Calculated properties

Compound & Space group & Theory & Remark & Magnetic moment per formula unit [μB] \\
\hline
cesium tin fluoride CsSnF$_3$ & R3m & DFT (PBE) & - & 0.00 \\
TiV$_2$S$_4$Se$_2$ & P$\bar{3}$m1 & HISS & another spin order may be lower & 2.32 \\
lead platinum telluride PbPt$_2$Te$_3$ & P$\bar{3}$m1 & rev-vdW-DF2 & - & 0.00 \\
Ru$_2$Si$_2$O$_9$ & Cm & r2SCAN+rVV10 & - & 0.00 \\
Lu2Ni3P4 & P-4m2 & r2SCAN meta-GGA & - & 0.00 \\
Li$_2$ZnSiSe$_4$ & Pc & HSEsol & - & 0.00 \\
thallium molybdenum oxide TlMoO$_3$ & Pm$\bar{3}$m & r2SCAN meta-GGA & - & 0.1 \\
molybdenum nitride Mo$_5$N$_6$ & P6$_3$22 & r2SCAN+rVV10 & - & 0.00 \\
Li$_3$SnSb$_3$Te$_6$Se & R3 & r2SCAN meta-GGA & - & 0.00 \\
strontium indium germanide Sr$_2$InGe & P2$_1$/m & r2SCAN meta-GGA & - & 0.00 \\
CrNi$_2$Al intermetallic & Fm$\bar{3}$m & r2SCAN meta-GGA & another spin order may be lower & 4.22 \\
Sm$_3$Pd$_2$Sn$_3$ intermetallic & Cmcm & DFT (PBE) & 4f moments left out & 0.00 \\
copper platinum titanium oxide CuPt$_2$TiO$_7$ & P$\bar{1}$ & r2SCAN+U & - & 0.00 \\
LiRh2Zn3 & Cmmm & r2SCAN meta-GGA & - & 0.00 \\
K2PdAs2 & Cmcm & r2SCAN meta-GGA & - & 0.00 \\
titanium ruthenium silicide TiRu$_2$Si$_2$ & I4/mmm & r2SCAN meta-GGA & the magnetic order is undecided & 0.72 \\
Mn$_5$Ni$_7$ intermetallic & Cmmm & r2SCAN meta-GGA & another spin order may be lower & 23.43 \\
TaW$_2$Re intermetallic & Fm$\bar{3}$m & HSE06 hybrid DFT & - & 0.00 \\
cesium nickel iridium chloride CsNiIrCl$_6$ & P312 & DFT-LDA & another spin order may be lower & 2.00 \\
Cs$_2$Eu$_2$PAs & P4mm & r2SCAN meta-GGA & another spin order may be lower & 14.00 \\
CaNiCl5 & C2/c & DFT (PBEsol) & - & 0.19 \\
bismuth tin selenide Bi$_2$SnSe$_4$ & R$\bar{3}$m & rev-vdW-DF2 & - & 0.00 \\
thallium gadolinium telluride Tl$_9$GdTe$_6$ & I4/m & r2SCAN+rVV10 & - & 7.00 \\
SiSe2 & P21/c & r2SCAN+D4 & - & 0.00 \\
VCo$_2$ intermetallic & P4$_2$/mnm & r2SCAN meta-GGA & - & 2.15 \\
Ti$_{20}$Ga$_7$Sn$_8$ intermetallic & Pmma & r2SCAN meta-GGA & the magnetic order is undecided & 0.00 \\
YbCo$_3$ intermetallic & R$\bar{3}$m & r2SCAN meta-GGA & - & 4.8 \\
cubic Laves phase NdIr$_2$ & - & r2SCAN meta-GGA & other calculations of this phase find no net moment & 3.02 \\
Sr5Ga6O14 & P21/c & r2SCAN meta-GGA & - & 0.00 \\
rubidium cadmium oxide Rb$_4$CdO$_3$ & C2/m & r2SCAN meta-GGA & - & 0.00 \\
lanthanum aluminum bromide LaAlBr$_6$ & Pnna & r2SCAN meta-GGA & - & 0.00 \\
strontium hafnium chromium oxide Sr$_3$HfCr$_2$O$_9$ & C2/m & r2SCAN meta-GGA & another spin order may be lower & 2.01 \\